r2SCAN run on orthorhombic K₂NbVO₆ [Amm2] finished: volume of the unit cell = 255.8 Å³, number of atoms in the cell = 20
PBE run on trigonal Zn₈SSe₄Te₃ [P3m1] finished: unit-cell volume = 405.6 Å³, number of formula units Z = 1
OFR2 run on orthorhombic VPt₅ [Cmmm] finished: unit cell volume = 176.2 Å³, number of atoms in the cell = 12, volume per atom = 14.68 Å³
LDA run on rhombohedral NaCdF₃ [R3c] finished: cell volume (hexagonal axes) = 397.4 Å³, number of atoms in the cell = 30
LDA run on cubic NiSc [Pm3̄m] finished: unit cell volume (Z = 1) = 29.25 Å³
HSE06 run on MgIn2S3 [P-3m1] finished: cell volume V (6 atoms) = 125.3 Å³
r2SCAN+rVV10 run on monoclinic Li₂BeB₄C₄ [P2₁/m] finished: unit cell volume = 167.4 Å³, number of atoms in the cell = 22, volume per atom = 7.610 Å³
PBEsol+D3 run on wurtzite H₄NF finished: cell volume (12 atoms) = 115.8 Å³, volume per atom = 9.651 Å³
r2SCAN+U run on YMn2AsF4 [Pmm2] finished: unit cell volume = 144.2 Å³, number of formula units Z = 1, volume per atom = 18.02 Å³
r2SCAN run on tetragonal Cu₂InGaS₄ [I4̄2m] finished: volume of the conventional unit cell = 317.3 Å³, number of atoms in the cell = 16, volume per atom = 19.83 Å³
PET-MAD-S 1.6 (machine-learned potential) run on hexagonal Ba₂Ag₂AsSb [P6̄m2] finished: unit cell volume = 178.9 Å³, number of formula units Z = 1
r2SCAN run on MgMnTiO4 [Imma] finished: unit-cell volume (Z = 4) = 312.8 Å³, volume per atom = 11.17 Å³
EDIP (force field) run on Si-III finished: cell volume V = 299.3 Å³, number of atoms in the cell = 16, volume per atom = 18.71 Å³
MACE-MPA-0+D3(BJ) (machine-learned potential) run on tetragonal LiBiO₂ [P4/nmm] finished: volume of the unit cell (Z = 2) = 111.2 Å³
PET-OMat-S+D3(BJ) (machine-learned potential) run on trigonal Zn₃SSe₂ [P3m1] finished: volume of the conventional unit cell = 129.4 Å³, number of atoms in the cell = 6, volume per atom = 21.57 Å³
r2SCAN run on tetragonal Zr₂Si₂SbTe [P4/nmm] finished: cell volume V (12 atoms) = 259.4 Å³, volume per atom = 21.62 Å³
r2SCAN run on tetragonal Mg₂STe [I4̄2d] finished: volume of the unit cell = 441.3 Å³, number of formula units Z = 4
PBEsol run on orthorhombic YbPt₂As₂ [Fmmm] finished: unit-cell volume = 376.8 Å³, number of formula units Z = 4
r2SCAN run on tetragonal Cs₂KGeF₇ [P4/mbm] finished: unit cell volume (Z = 2) = 417.8 Å³
MACE-MPA-0 (machine-learned potential) run on cubic CdSc₃N [Pm3̄m] finished: conventional cell volume = 89.43 Å³, number of formula units Z = 1, volume per atom = 17.89 Å³
PBEsol run on monoclinic Ca₄Si₂Se₇S [Pm] finished: cell volume V (14 atoms) = 344.5 Å³
MACE-MPA-0 (machine-learned potential) run on infinite-layer CaCuO₂ finished: unit cell volume (4 atoms) = 48.39 Å³
PBEsol run on tetragonal BaCo₂As₂ [I4/mmm] finished: unit cell volume (10 atoms) = 187.6 Å³
PET-OMat-S (machine-learned potential) run on Li2SrGa2 [I4/mmm] finished: unit cell volume = 224.1 Å³, number of formula units Z = 2, volume per atom = 22.41 Å³
r2SCAN run on Al5GaSn [P4/mmm] finished: cell volume V = 132.4 Å³, number of formula units Z = 1
LDA run on rhombohedral SbNbC₂ [R3m] finished: unit cell volume (hexagonal axes) = 217.0 Å³, number of formula units Z = 3
r2SCAN+rVV10 run on orthorhombic Na₂AgBi [Cmcm] finished: volume of the conventional unit cell = 428.5 Å³, number of formula units Z = 4, volume per atom = 26.78 Å³
CHGNet 0.3.0 (machine-learned potential) run on CaCoNi3O8 [R-3m] finished: volume of the unit cell (hexagonal axes) = 455.3 Å³, number of formula units Z = 3
TM run on HfIn2 [P4/mmm] finished: volume of the conventional unit cell (3 atoms) = 68.15 Å³, volume per atom = 22.72 Å³
r2SCAN run on hexagonal SrNiAsH₂ [P6₃/mmc] finished: volume of the conventional unit cell (Z = 2) = 134.8 Å³
PET-OMat-S (machine-learned potential) run on tetragonal TaNiCu₂ [P4/mmm] finished: conventional cell volume = 52.53 Å³, number of formula units Z = 1, volume per atom = 13.13 Å³
PBEsol run on rhombohedral Hf₂TaV₃N₆ [R32] finished: cell volume (hexagonal axes, 36 atoms) = 350.8 Å³